{"compound": "Ba3TeS2", "space_group": "P-3m1, trigonal", "system": "hole transport", "method": "HSE06 + SOC", "Seebeck coefficient at 300 K (doping 1e+18 per cm³) [μV/K]": 474, "Seebeck coefficient at 300 K (doping 1e+19 per cm³) [μV/K]": 280, "Seebeck coefficient at 300 K (doping 1e+20 per cm³) [μV/K]": 114, "Seebeck coefficient at 300 K (doping 1e+21 per cm³) [μV/K]": 25}
{"compound": "Zn2Te3O8", "space_group": "C2/c", "system": "electrons", "method": "HSE06 + SOC", "Seebeck coefficient at 300 K (doping 1e+18 per cm³) [μV/K]": -665, "Seebeck coefficient at 300 K (doping 1e+19 per cm³) [μV/K]": -467, "Seebeck coefficient at 300 K (doping 1e+20 per cm³) [μV/K]": -270, "Seebeck coefficient at 300 K (doping 1e+21 per cm³) [μV/K]": -83}
{"compound": "Li4P4O8N4H4·4H2O", "space_group": "P-1, triclinic", "system": "electron transport", "method": "r2SCAN + SOC", "Seebeck coefficient at 300 K (doping 1e+18 per cm³) [μV/K]": -426, "Seebeck coefficient at 300 K (doping 1e+19 per cm³) [μV/K]": -233, "Seebeck coefficient at 300 K (doping 1e+20 per cm³) [μV/K]": -79}
{"compound": "SeS", "space_group": "P1", "system": "electrons", "method": "HSE06 + SOC", "Seebeck coefficient at 300 K (doping 1e+18 per cm³) [μV/K]": -539, "Seebeck coefficient at 300 K (doping 1e+19 per cm³) [μV/K]": -344, "Seebeck coefficient at 300 K (doping 1e+20 per cm³) [μV/K]": -168, "Seebeck coefficient at 300 K (doping 1e+21 per cm³) [μV/K]": -69}